crystal  method  remark  result
Fm-3m Cs2SnCl6(110) on F-43m GaSb(110)  r²SCAN+rVV10  -  work of separation 0.375 J/m²; shortest distance across 2.25 Å; interface dipole -0.0771 eV
Hf3AlN(021) on top of TiS3(001)  r²SCAN+rVV10  this method failed a lab check: work of separation  work of separation 2.69 J/m²
interface between Pb(111) and tetragonal zirconia-structured ZrO2(001)  r²SCAN+rVV10  this method failed a lab check: a work of adhesion's change between two substrates  work of separation 0.370 J/m²; work of adhesion (at most twice the metal's surface energy) 0.373 J/m²; contact angle 101 degrees
Fd-3m SrPd2(100) on Cm InGa3N4(010) [wurtzite (11-20)]  r²SCAN+rVV10  this method failed a lab check: work of separation  work of separation 2.07 J/m²
Lu(10-10) on top of Y3GaO6(110)  r²SCAN+rVV10  this method failed a lab check: work of separation  work of separation 2.87 J/m²
ThIr5(10-10) on top of InGaN2(010) [wurtzite (10-10)]  r²SCAN+rVV10  this method failed a lab check: work of separation  work of separation 2.98 J/m²
NiSb(10-10) on top of NaMgAs(001)  r²SCAN+rVV10  this method failed a lab check: work of separation  work of separation 0.53 J/m²
Pd20Te7(01-12) on top of HoAs(100)  r²SCAN+rVV10  -  work of separation 1.73 J/m²; shortest distance across 2.44 Å; contact potential 0.68 eV
interface between RuAl(110) and CaF2(111)  r²SCAN+rVV10  this method failed a lab check: a work of adhesion's change between two substrates  work of separation 0.450 J/m²; work of adhesion (at most twice the metal's surface energy) 0.450 J/m²; contact angle 146 degrees
ZrGeO4(001) on top of Ge(111)  r²SCAN+rVV10  -  work of separation 0.565 J/m²; shortest distance across 2.02 Å; interface dipole 0.145 eV
Zr(10-11) on top of TiCoSb(110)  r²SCAN+rVV10  this method failed a lab check: work of separation  work of separation 3.37 J/m²
P213 RhSi(111) on Fm-3m Co2MnSi(111)  r²SCAN+rVV10  -  work of separation 5.23 J/m²; shortest distance across 2.36 Å; contact potential 0.68 eV
Sr3SiO5(100) on top of Gd3GaO6(110)  r²SCAN+rVV10  -  work of separation 1.69 J/m²; shortest distance across 2.23 Å; interface dipole -0.707 eV
CaMg2N2(0001) on top of Sr3V2O8(0001)  r²SCAN+rVV10  -  work of separation 0.822 J/m²; shortest distance across 2.10 Å; interface dipole 2.27 eV
Pm-3m PdCu3(110) on Fm-3m CoSi2(110)  r²SCAN+rVV10  -  work of separation 3.52 J/m²; shortest distance across 2.36 Å; contact potential -0.523 eV
Pm-3m Rb3AuO(110) on Pm-3m SrTiO3(110)  r²SCAN+rVV10  -  work of separation 0.389 J/m²; shortest distance across 2.96 Å; interface dipole -2.55 eV
KrF2(101) on top of Ta3N5(023)  r²SCAN+rVV10  -  work of separation 2.90 J/m²; shortest distance across 1.87 Å; interface dipole 1.80 eV
PaAs2(101) on top of La2GeI2(0001)  r²SCAN+rVV10  this method failed a lab check: work of separation  work of separation 0.26 J/m²
KCl(100) on top of GaSb(110), coincidence cell 2  r²SCAN+rVV10  -  work of separation 0.154 J/m²; shortest distance across 3.66 Å; interface dipole -0.266 eV
Sn(110) on top of MoP(10-11), coincidence cell 2  r²SCAN+rVV10  -  work of separation 2.52 J/m²; shortest distance across 2.76 Å; contact potential 0.158 eV
Fm-3m MgO(100) on P4/nmm BaHfN2(001)  r²SCAN+rVV10  -  work of separation 0.725 J/m²; shortest distance across 2.32 Å; interface dipole 1.85 eV
Ga7Te10(01-12) on top of Ca2Al2O5(010)  r²SCAN+rVV10  -  work of separation 0.793 J/m²; shortest distance across 1.86 Å; interface dipole 0.961 eV
Pt(100) on top of SrRuO3(010)  r²SCAN+rVV10  -  work of separation 2.50 J/m²; shortest distance across 2.01 Å; contact potential 1.05 eV
La4O4Se3(100) on top of SmSI(0001)  r²SCAN+rVV10  -  work of separation 0.193 J/m²; shortest distance across 3.41 Å; interface dipole 0.0626 eV
R-3 MgPdF6(0001) on R-3c Al2O3(0001), fit 2  r²SCAN+rVV10  -  work of separation 1.78 J/m²; shortest distance across 1.95 Å; interface dipole 1.95 eV
AuSn4(010) on top of Pt3Si(110)  r²SCAN+rVV10  -  work of separation 1.99 J/m²; shortest distance across 2.65 Å; contact potential -1.09 eV
P-4m2 Si3Ge(112) [diamond structure (110)] on Pnma CaZrO3(100)  r²SCAN+rVV10  -  work of separation 1.97 J/m²; shortest distance across 1.70 Å; interface dipole 1.77 eV
interface between Fe(110) and ZrSiO4(100)  r²SCAN+rVV10  this method failed a lab check: a work of adhesion's change between two substrates  work of separation 1.28 J/m²; work of adhesion (at most twice the metal's surface energy) 1.28 J/m²; contact angle 123 degrees
FeNi3(110) on top of BeS(110)  r²SCAN+rVV10  this method failed a lab check: work of separation  work of separation 1.92 J/m²
bilayer of CuAlP2Se6  r²SCAN+rVV10  this method failed a lab check: work of separation  work of separation 0.283 J/m²
monoclinic HfO2(11-1) on top of La2SiO5(010)  r²SCAN+rVV10  -  work of separation 1.11 J/m²; shortest distance across 2.09 Å; interface dipole 1.42 eV
KMgF3(110) on top of CaP(10-10)  r²SCAN+rVV10  -  work of separation 1.82 J/m²; shortest distance across 2.29 Å; interface dipole 0.464 eV